First-principles data

r2SCAN run on Zr4MoIn3 in P4/mmm finished: reflectance (450 nm) = 52 %, reflectance (550 nm) = 53 %, reflectance (633 nm) = 53 %, reflectance (650 nm) = 53 %
r2SCAN shifted to the HSE06 gap run on RbH2Cl3 in C2/c finished: refractive index at 589 nm (at 34° from c) = 1.52, refractive index at 589 nm (along b) = 1.64, refractive index at 589 nm (at 12° from a) = 1.67
r2SCAN run on GeRuS in Pmn2_1 (remark: without LO-TO splitting) finished: highest zone-center phonon = 431 cm-1
HSE06+SOC run on Ag2SiTe3 in Cc finished: undoped Seebeck coefficient (best conducting, 600 K) = -266 μV/K, undoped Seebeck coefficient (best conducting, 900 K) = -145 μV/K, undoped Seebeck coefficient (second, 600 K) = -575 μV/K, undoped Seebeck coefficient (second, 900 K) = -317 μV/K, undoped Seebeck coefficient (third, 600 K) = -431 μV/K, undoped Seebeck coefficient (third, 900 K) = -180 μV/K
r2SCAN run on PbHgCdF6 in P-31c finished: electron mass (in the ab plane) = 0.75 m_e, electron mass (along c) = 0.95 m_e
HSE06+D3 run on HfSe2 in P-3m1 finished: calculated band gap = 0.81 eV [measured: band gap = 1.1 eV]
r2SCAN with HSE06 band edges run on beta-Ge3N4 in P63/m, Si on N's site, site 6h at 0.33 0.3 0.25, in equilibrium with the phases into which the crystal would decompose finished: formation energy with Fermi level at valence band top (charge +2) = 2.65 eV, formation energy with Fermi level at valence band top (charge +1) = 3.90 eV, formation energy with Fermi level at valence band top (charge 0) = 6.79 eV, formation energy with Fermi level at valence band top (charge -1) = 10.03 eV
mBEEF run on MgBe2Te3 (010) surface in Cc, 18.9 Å slab finished: surface ionization energy = 5.74 eV